Simulation summary

With r2SCAN+rVV10, we obtain for 3R-tantalum diselenide (TaSe2) a vibrational entropy at 50 K of 11.1 J/(mol K), a vibrational entropy at 200 K of 75.3 J/(mol K), a vibrational entropy at 298 K of 102.6 J/(mol K), a vibrational entropy at 600 K of 153.3 J/(mol K) and a vibrational entropy at 1000 K of 191.4 J/(mol K).

Calculations on tetragonal Nb4VMn5 (P4/mmm, no. 123) with r2SCAN yield an atomization energy per atom of 4.66 eV/atom, an electronic density of states at the Fermi level N(EF) of 0.58 per eV per atom, an unrenormalized Sommerfeld coefficient γ0 of 13.8 mJ/(mol K²) and a ρ_calc of 8.08 g/cm3.

With r2SCAN+rVV10, we obtain for MgBi2 (C2/m) an energy above the convex hull of 147 meV atom⁻¹, an atomization energy per atom of 2.33 eV/atom, an electronic density of states at the Fermi level N(EF) of 0.40 per eV per atom, an unrenormalized Sommerfeld coefficient γ0 of 2.82 mJ/(mol K²), a ρ_calc of 8.33 g/cm3 and an energy of formation including the spin-orbit interaction of -0.017 eV/atom.

With r2SCAN+U, we obtain for rhombohedral Ba3NiO4 (R-3, no. 148) a crystal density (300 K) of 5.89 g/cm3, a static bulk modulus of 76 GPa, a bulk modulus K at T = 0 K of 74 GPa, a bulk modulus K at room temperature of 70 GPa, a heat capacity at constant pressure (T = 300 K) of 183.2 J/(mol K) and a specific heat c at room temperature of 0.343 J/g·K.